Computed values

Task: estimate the PBE result for NaCrSiO4 (P1).
Answer: cell volume 156.8 Å³ and number of atoms in the cell 14

Q: What does r2SCAN give for V₆PdSb (Pm3̄)?
A: The cell volume V is 117.9 Å³, the number of atoms in the cell is 8 and the volume per atom is 14.74 Å³.